Simulation summary

crystal	space group	theory	result
orthorhombic SrS<sub>2</sub>	Immm, orthorhombic	HSE06	cell volume (6 atoms) 160.3 Å³
Ca2CdSO6	R-3	LDA	cell volume V (hexagonal axes, 30 atoms) 320.8 Å³
monoclinic Ba<sub>2</sub>CuNiO<sub>4</sub>	C2/m, monoclinic	r²SCAN+rVV10	unit cell volume 250.3 Å³; number of atoms in the cell 16; volume per atom 15.64 Å³
CsLiHgSe2	I-4m2	PBEsol	volume of the conventional unit cell (Z = 2) 275.8 Å³
Ge2Si5C5	Cm	GFN1-xTB (tight binding)	conventional cell volume (Z = 2) 390.6 Å³; volume per atom 16.27 Å³
Be2SSe	I-42d	r²SCAN	conventional cell volume (16 atoms) 252.8 Å³
cubic DyLi<sub>2</sub>Pb	Fm-3m, cubic	r²SCAN	cell volume V (Z = 4) 334.9 Å³; volume per atom 20.93 Å³
ZnTe	F-43m	r²SCAN+rVV10	unit cell volume (8 atoms) 225.0 Å³
Mg4SbAs7	P1	WC	unit-cell volume 335.9 Å³; number of atoms in the cell 12
BaFe2Al9	P6/mmm	r²SCAN	unit cell volume (12 atoms) 217.1 Å³
orthorhombic Nb<sub>3</sub>BeC	Cmcm, orthorhombic	r²SCAN	volume of the conventional unit cell 275.6 Å³; number of formula units Z 4
monoclinic Mg<sub>8</sub>Pt<sub>2</sub>Ge	C2/m, monoclinic	r²SCAN	unit-cell volume (Z = 2) 421.7 Å³
orthorhombic Li<sub>2</sub>CoF<sub>4</sub>	Cmmm, orthorhombic	r²SCAN+U	cell volume 145.7 Å³; number of formula units Z 2; volume per atom 10.41 Å³
orthorhombic Cd<sub>3</sub>Hg<sub>3</sub>SeTe<sub>5</sub>	Pmm2, orthorhombic	PET-OMat-S+D3(BJ) (machine-learned potential)	unit-cell volume 407.1 Å³; number of formula units Z 1
tetragonal TaNbWMo	P4/nmm, tetragonal	PET-OMat-S (machine-learned potential)	cell volume V 136.0 Å³; number of atoms in the cell 8
TiCo2Pt	Fm-3m	r²SCAN	unit cell volume 215.2 Å³; number of formula units Z 4
hexagonal Ni<sub>3</sub>In<sub>2</sub>Au	P6/mmm, hexagonal	AM05	unit cell volume 97.89 Å³; number of formula units Z 1
orthorhombic RaAg<sub>2</sub>SiS<sub>4</sub>	I222, orthorhombic	r²SCAN	cell volume V 385.5 Å³; number of formula units Z 2; volume per atom 24.10 Å³
NbW2MoTe8	P-6m2	rVV10	unit cell volume 323.9 Å³; number of atoms in the cell 12; volume per atom 26.99 Å³
thortveitite (Sc<sub>2</sub>Si<sub>2</sub>O<sub>7</sub>)	C2/m, monoclinic	r²SCAN	unit cell volume (22 atoms) 253.0 Å³
cubic TiNb<sub>3</sub>	Fm-3m, cubic	PBEsol	unit-cell volume (Z = 4) 275.3 Å³
monoclinic Ag<sub>3</sub>Sb<sub>3</sub>O<sub>6</sub>(PO<sub>4</sub>)<sub>2</sub>	P2<sub>1</sub>/c, monoclinic	r²SCAN	cell volume V 547.4 Å³; number of atoms in the cell 44
orthorhombic LiAuCl<sub>2</sub>	Amm2, orthorhombic	PBEsol	unit cell volume (Z = 2) 160.8 Å³
trigonal NbSi<sub>5</sub>C<sub>6</sub>	P3m1, trigonal	PBE	conventional cell volume (12 atoms) 133.6 Å³; volume per atom 11.13 Å³
tetragonal TaVN	P4/nmm, tetragonal	r²SCAN	volume of the unit cell 69.48 Å³; number of formula units Z 2
rhombohedral CaInSCl	R3m, rhombohedral	r²SCAN+rVV10	cell volume (hexagonal axes) 332.3 Å³; number of formula units Z 3; volume per atom 27.69 Å³
tetragonal ZrGeO<sub>4</sub>	I4<sub>1</sub>/amd, tetragonal	r²SCAN	cell volume (24 atoms) 282.7 Å³; volume per atom 11.78 Å³
orthorhombic MoP	Pnma, orthorhombic	r²SCAN	cell volume (Z = 4) 116.2 Å³; volume per atom 14.52 Å³
body-centered cubic W	-	EAM (force field)	volume of the unit cell (2 atoms) 31.70 Å³; volume per atom 15.85 Å³
cubic MgZrRuGa	F-43m, cubic	PBEsol	conventional cell volume 265.5 Å³; number of formula units Z 4; volume per atom 16.59 Å³
hexagonal Zr<sub>2</sub>GaN	P6<sub>3</sub>/mmc, hexagonal	PET-OMAD-S (machine-learned potential)	unit cell volume 125.9 Å³; number of formula units Z 2; volume per atom 15.74 Å³
c-BAs	-	CHGNet 0.3.0 (machine-learned potential)	unit cell volume 113.8 Å³; number of atoms in the cell 8